Calculated properties

Sr₅Cu₂O₈ (strontium copper oxide) (space group I4/mmm, No. 139) by r2SCAN's bands fitted to HSE06's (with spin-orbit coupling) → energy gap Eg of the band structure used, at the HSE06+SOC level 2.00 eV
GeSiO₃ (space group R-3, No. 148) by r2SCAN's bands fitted to HSE06's (with spin-orbit coupling) → energy gap Eg of the band structure used, at the HSE06+SOC level 2.27 eV
CsGaSb₃As (space group Pnma, No. 62), temperature: 600, bands: hse06, carriers: electrons, doping: 19 by r2SCAN's bands fitted to HSE06's (with spin-orbit coupling) → energy gap Eg of the band structure used, at the HSE06+SOC level 0.96 eV
ZrGeO3 (space group R-3) by r2SCAN's bands fitted to HSE06's (with spin-orbit coupling) → energy gap Eg of the band structure used, at the HSE06+SOC level 2.86 eV